Simulation summary

Compound, Space group, Theory, Result
cubic NiS, Fm-3m, HSE06 hybrid DFT, unit cell volume (Z = 4) 103.0 Å³
rhombohedral La3Pt2, R-3, BLYP, unit cell volume (hexagonal axes) 1331 Å³; number of atoms in the cell 45; volume per atom 29.57 Å³
monoclinic HfZr2S3Se3, Cm, r2SCAN+D3(BJ), unit cell volume 430.9 Å³; number of atoms in the cell 18
Ga6Se7, P3m1, r2SCAN+rVV10, unit cell volume (13 atoms) 313.4 Å³; volume per atom 24.11 Å³
orthorhombic Hf2Zr3Si5, Cmcm, r2SCAN meta-GGA, unit cell volume 692.4 Å³; number of formula units Z 4; volume per atom 17.31 Å³
Mg6ZnIn5, P2/m, r2SCAN meta-GGA, unit cell volume 262.1 Å³; number of formula units Z 1
trigonal Zr19Te36, P-3m1, r2SCAN meta-GGA, unit cell volume (Z = 1) 1731 Å³; volume per atom 31.48 Å³
tetragonal Sb2O3, P41212, r2SCAN meta-GGA, unit cell volume (20 atoms) 401.8 Å³
WMoSe4, P-3m1, PBE+D3(BJ), unit cell volume 236.9 Å³; number of formula units Z 2; volume per atom 19.74 Å³
trigonal Sr6Ge, P-3m1, r2SCAN meta-GGA, unit cell volume 368.1 Å³; number of formula units Z 1
tetragonal ThPd2Be2, I4/mmm, DFT (PBEsol), unit cell volume (10 atoms) 154.9 Å³
monoclinic KAgO2, C2/c, DFT (PBEsol), unit cell volume (Z = 4) 312.8 Å³; volume per atom 19.55 Å³